Simulation summary

1. Cr2PdPt5 in Pbam: r2SCAN energy above the convex hull 16 meV per atom, cohesive energy (E_coh) 5.24 eV/atom, density of states at the Fermi level 1.24 per eV per atom, Sommerfeld parameter γ from the bare DOS at E_F 23.44 mJ/(mol K²), crystallographic density D_x 16.57 g/cm^3, DFT+SOC formation energy -0.298 eV/atom
2. Zr3NiPt2ZnIn2 in Amm2: r2SCAN energy above the convex hull 0.0 meV per atom, cohesive energy (E_coh) 5.17 eV/atom, density of states at the Fermi level 0.30 per eV per atom, Sommerfeld parameter γ from the bare DOS at E_F 6.39 mJ/(mol K²), crystallographic density D_x 10.35 g/cm^3, DFT+SOC formation energy -0.797 eV/atom
3. SrRhIrB2 in I-4m2: r2SCAN energy above the convex hull 51 meV per atom, cohesive energy (E_coh) 5.98 eV/atom, density of states at the Fermi level 0.10 per eV per atom, Sommerfeld parameter γ from the bare DOS at E_F 1.15 mJ/(mol K²), crystallographic density D_x 8.30 g/cm^3, DFT+SOC formation energy -0.628 eV/atom
4. Hf3Mo3As2P in P-62m: r2SCAN energy above the convex hull 0.0 meV per atom, cohesive energy (E_coh) 5.90 eV/atom, density of states at the Fermi level 0.34 per eV per atom, Sommerfeld parameter γ from the bare DOS at E_F 7.29 mJ/(mol K²), crystallographic density D_x 11.35 g/cm^3, DFT+SOC formation energy -0.884 eV/atom
5. MnCoRuAl in F-43m: r2SCAN energy above the convex hull 47 meV per atom, cohesive energy (E_coh) 4.87 eV/atom, density of states at the Fermi level 0.40 per eV per atom, Sommerfeld parameter γ from the bare DOS at E_F 3.80 mJ/(mol K²), crystallographic density D_x 7.97 g/cm^3
6. LaScSi4 in Pbam: r2SCAN energy above the convex hull 87 meV per atom, cohesive energy (E_coh) 4.99 eV/atom, density of states at the Fermi level 0.34 per eV per atom, Sommerfeld parameter γ from the bare DOS at E_F 4.74 mJ/(mol K²), crystallographic density D_x 4.19 g/cm^3
7. Ba2Sr in I4/mmm: r2SCAN energy above the convex hull 1 meV per atom, cohesive energy (E_coh) 1.97 eV/atom, density of states at the Fermi level 0.74 per eV per atom, Sommerfeld parameter γ from the bare DOS at E_F 5.28 mJ/(mol K²), crystallographic density D_x 3.13 g/cm^3
8. Ag3CdCl8 in C2/m: r²SCAN+rVV10 energy above the convex hull 18 meV per atom, cohesive energy (E_coh) 2.55 eV/atom, density of states at the Fermi level 0.35 per eV per atom, Sommerfeld parameter γ from the bare DOS at E_F 10.0 mJ/(mol K²), crystallographic density D_x 4.16 g/cm^3
9. Ti6GaC4 in Cmcm: r2SCAN energy above the convex hull 16 meV per atom, cohesive energy (E_coh) 6.48 eV/atom, density of states at the Fermi level 0.41 per eV per atom, Sommerfeld parameter γ from the bare DOS at E_F 10.6 mJ/(mol K²), crystallographic density D_x 5.11 g/cm^3
10. Sr3CaGa2 in Immm: r2SCAN energy above the convex hull 110 meV per atom, cohesive energy (E_coh) 2.44 eV/atom, density of states at the Fermi level 0.63 per eV per atom, Sommerfeld parameter γ from the bare DOS at E_F 8.88 mJ/(mol K²), crystallographic density D_x 3.41 g/cm^3
11. Hf2In in P63/mmc: r2SCAN energy above the convex hull 45 meV per atom, cohesive energy (E_coh) 5.22 eV/atom, density of states at the Fermi level 1.02 per eV per atom, Sommerfeld parameter γ from the bare DOS at E_F 7.20 mJ/(mol K²), crystallographic density D_x 12.11 g/cm^3, DFT+SOC formation energy -0.176 eV/atom
12. BaNiCuGe in R3m: r2SCAN energy above the convex hull 110 meV per atom, cohesive energy (E_coh) 3.92 eV/atom, density of states at the Fermi level 0.42 per eV per atom, Sommerfeld parameter γ from the bare DOS at E_F 3.92 mJ/(mol K²), crystallographic density D_x 6.45 g/cm^3
13. ZrVZn4 in F-43m: r2SCAN energy above the convex hull 0.0 meV per atom, cohesive energy (E_coh) 2.97 eV/atom, density of states at the Fermi level 0.36 per eV per atom, Sommerfeld parameter γ from the bare DOS at E_F 5.04 mJ/(mol K²), crystallographic density D_x 7.30 g/cm^3
14. SrMg2Si2 in P21/m: r2SCAN energy above the convex hull 44 meV per atom, cohesive energy (E_coh) 3.25 eV/atom, density of states at the Fermi level 0.15 per eV per atom, Sommerfeld parameter γ from the bare DOS at E_F 1.75 mJ/(mol K²), crystallographic density D_x 2.79 g/cm^3
15. Nb5Bi in Cmmm: r2SCAN energy above the convex hull 55 meV per atom, cohesive energy (E_coh) 5.72 eV/atom, density of states at the Fermi level 0.76 per eV per atom, Sommerfeld parameter γ from the bare DOS at E_F 10.74 mJ/(mol K²), crystallographic density D_x 9.80 g/cm^3, DFT+SOC formation energy 0.046 eV/atom
16. Y6WTe2 in P-62m: r²SCAN+rVV10 energy above the convex hull 108 meV per atom, cohesive energy (E_coh) 5.00 eV/atom, density of states at the Fermi level 0.80 per eV per atom, Sommerfeld parameter γ from the bare DOS at E_F 17.01 mJ/(mol K²), crystallographic density D_x 6.48 g/cm^3, DFT+SOC formation energy -0.601 eV/atom
17. Hf3Ti3CoTe2 in P-62m: r2SCAN energy above the convex hull 55 meV per atom, cohesive energy (E_coh) 5.14 eV/atom, density of states at the Fermi level 0.63 per eV per atom, Sommerfeld parameter γ from the bare DOS at E_F 13.32 mJ/(mol K²), crystallographic density D_x 9.65 g/cm^3, DFT+SOC formation energy -0.430 eV/atom
18. Fe2PdP in Cmcm: r2SCAN energy above the convex hull 91 meV per atom, cohesive energy (E_coh) 4.46 eV/atom, density of states at the Fermi level 0.34 per eV per atom, Sommerfeld parameter γ from the bare DOS at E_F 3.20 mJ/(mol K²), crystallographic density D_x 8.14 g/cm^3
19. Y4Ni2AlGe4 in C2/m: r2SCAN energy above the convex hull 45 meV per atom, cohesive energy (E_coh) 4.92 eV/atom, density of states at the Fermi level 0.32 per eV per atom, Sommerfeld parameter γ from the bare DOS at E_F 8.4 mJ/(mol K²), crystallographic density D_x 6.18 g/cm^3
20. Pd9ZnSb2 in P4/mmm: r2SCAN energy above the convex hull 25 meV per atom, cohesive energy (E_coh) 4.01 eV/atom, density of states at the Fermi level 0.27 per eV per atom, Sommerfeld parameter γ from the bare DOS at E_F 7.7 mJ/(mol K²), crystallographic density D_x 11.2 g/cm^3, DFT+SOC formation energy -0.381 eV/atom
21. MnN in F-43m: r2SCAN energy above the convex hull 149 meV per atom, cohesive energy (E_coh) 4.45 eV/atom, density of states at the Fermi level 0.69 per eV per atom, Sommerfeld parameter γ from the bare DOS at E_F 3.28 mJ/(mol K²), crystallographic density D_x 5.22 g/cm^3
22. PtZnIn in F-43m: r2SCAN energy above the convex hull 74 meV per atom, cohesive energy (E_coh) 3.67 eV/atom, density of states at the Fermi level 0.38 per eV per atom, Sommerfeld parameter γ from the bare DOS at E_F 2.70 mJ/(mol K²), crystallographic density D_x 10.59 g/cm^3, DFT+SOC formation energy -0.463 eV/atom
23. Dy2Cr2C3 in C2/m: r2SCAN energy above the convex hull 0.0 meV per atom, density of states at the Fermi level 0.41 per eV per atom, Sommerfeld parameter γ from the bare DOS at E_F 6.72 mJ/(mol K²), crystallographic density D_x 8.24 g/cm^3, net magnetic moment excluding 4f moments 0.00 μB per formula unit
24. Ba2PdAu3Ga4 in P-4m2: r2SCAN energy above the convex hull 21 meV per atom, cohesive energy (E_coh) 3.63 eV/atom, density of states at the Fermi level 0.54 per eV per atom, Sommerfeld parameter γ from the bare DOS at E_F 12.7 mJ/(mol K²), crystallographic density D_x 9.27 g/cm^3, DFT+SOC formation energy -0.666 eV/atom